Crystal, Space group, Functional, Result
RbNaSe, P4/nmm, HSE, calculated band gap 3.0 eV
cubic PbS(111)/rhombohedral Ga2O3(0001) junction, -, r2SCAN+rVV10, work of separation W_sep 1.02 J/m²; shortest interatomic distance across the interface 2.30 Å; dipole-induced potential shift at the interface -1.11 eV